rock-salt TiC [Fm-3m], +1.5% uniaxial strain along [110]
functional: MEAM (force field)
strain energy: 2.606 meV/atom
tension-positive uniaxial stress: 5.081 GPa

Ti2CuPd5 [I4/mmm], -3.6% biaxial strain in the (001) plane
functional: CHGNet 0.3.0 (machine-learned potential)
strain energy: 19.76 meV/atom
avg. in-plane stress (+ = tension): -6.521 GPa

TiPtAl [P63/mmc], +1.2% uniaxial strain along [11-20]
functional: PET-MAD-S 1.6 (machine-learned potential)
strain energy: 1.300 meV/atom
tension-positive uniaxial stress: 2.207 GPa

Al4CO4 [Cmc21], +1% uniaxial strain along [010]
functional: r²SCAN
strain energy: 0.506 meV/atom
tension-positive uniaxial stress: 1.318 GPa

Co4Ni [Immm], +1% biaxial strain in the (100) plane
functional: EAM (force field)
strain energy: 2.667 meV/atom
avg. in-plane stress (+ = tension): 3.720 GPa

A15 Ti3Ir [Pm-3n], -1% uniaxial strain along [001]
functional: MACE-MPA-0 (machine-learned potential)
strain energy: 0.437 meV/atom
tension-positive uniaxial stress: -0.923 GPa

L12 PtCu3, +2% biaxial strain in the (110) plane, other dimensions held
functional: PET-MAD-S 1.6 (machine-learned potential)
strain energy: 11.62 meV/atom
avg. in-plane stress (+ = tension): 6.987 GPa

PtAu4 [I4/m], +1.5% biaxial strain in the (100) plane, other dimensions held
functional: PET-OMAD-S (machine-learned potential)
strain energy: 8.387 meV/atom
avg. in-plane stress (+ = tension): 5.273 GPa

Mg3HgZn4Se8 [P3m1], -3% biaxial strain in the (0001) plane
functional: PET-MAD-S 1.6 (machine-learned potential)
strain energy: 14.45 meV/atom
avg. in-plane stress (+ = tension): -3.206 GPa

BaSrAg2P2 [P-3m1], -2.4% biaxial strain in the (0001) plane
functional: PET-MAD-S 1.6 (machine-learned potential)
strain energy: 12.74 meV/atom
avg. in-plane stress (+ = tension): -3.523 GPa

HgZnSSe [P3m1], +2% biaxial strain in the (0001) plane
functional: r²SCAN
strain energy: 5.557 meV/atom
avg. in-plane stress (+ = tension): 1.800 GPa

kyanite (Al2SiO5) [P-1], -1.6% uniaxial strain along [100]
functional: rigid-ion Morse (force field)
strain energy: 2.329 meV/atom
tension-positive uniaxial stress: -5.213 GPa

Ti2NbCu6Al3 [P4/mmm], -1.5% biaxial strain in the (001) plane
functional: PET-OMat-S (machine-learned potential)
strain energy: 1.980 meV/atom
avg. in-plane stress (+ = tension): -1.447 GPa

ReAu3Cu [C2/c], -1% biaxial strain in the (100) plane
functional: GGA-PBEsol
remark: doubtful
strain energy: 3.264 meV/atom

B2PSb [P-4m2], +1.12% shear strain between [110] and [001]
functional: PET-MAD-S 1.6 (machine-learned potential)
strain energy: 0.811 meV/atom
shear stress: 1.529 GPa

TaAs [I41md], +2% uniaxial strain along [100]
functional: HISS
strain energy: 5.053 meV/atom
tension-positive uniaxial stress: 4.876 GPa

chalcopyrite CuGaS2 [I-42d], +0.75% biaxial strain in the (001) plane
functional: GGA-PBEsol
strain energy: 0.654 meV/atom
avg. in-plane stress (+ = tension): 0.761 GPa

Cr3Al2B2 [Cmmm], +2% biaxial strain in the (001) plane, other dimensions held
functional: PET-OMat-S (machine-learned potential)
remark: not the ground state
strain energy: 11.13 meV/atom
avg. in-plane stress (+ = tension): 7.891 GPa

r-BN [R3m], -1.5% uniaxial strain along [11-20]
functional: rev-vdW-DF2
strain energy: 5.457 meV/atom
tension-positive uniaxial stress: -13.09 GPa

Ti5Mo4 [P-3m1], +2.4% biaxial strain in the (10-10) plane, other dimensions held
functional: PET-OMat-S (machine-learned potential)
strain energy: 17.58 meV/atom
avg. in-plane stress (+ = tension): 6.924 GPa

Al2NP [R3m], +0.8% biaxial strain in the (10-10) plane
functional: r2SCAN+D3(BJ)
strain energy: 1.541 meV/atom
avg. in-plane stress (+ = tension): 2.184 GPa

InAlP2 [P-4m2], +1% biaxial strain in the (001) plane
functional: WC
strain energy: 1.488 meV/atom
avg. in-plane stress (+ = tension): 1.017 GPa

BaTl2O4 [Cmcm], +1% uniaxial strain along [001]
functional: PET-OMAD-S (machine-learned potential)
strain energy: 0.452 meV/atom
tension-positive uniaxial stress: 0.919 GPa

Y2SSe2 [Immm], -1.5% biaxial strain in the (100) plane
functional: PET-OMAD-S (machine-learned potential)
strain energy: 4.821 meV/atom
avg. in-plane stress (+ = tension): -1.952 GPa